Calculated properties

crystal & space group & functional & remark & result \\
\hline
ThNBr (thorium nitride bromide) & No. 129 & PET-OMat-S (machine-learned potential) & doubtful: it relaxed to a cell whose proportions differ from the given one's by over 8% & unit cell volume 147.2 Å³; number of atoms in the cell 6 \\
PbHfS3 & No. 221 & GGA-PBEsol & - & conventional cell volume (Z = 1) 118.5 Å³ \\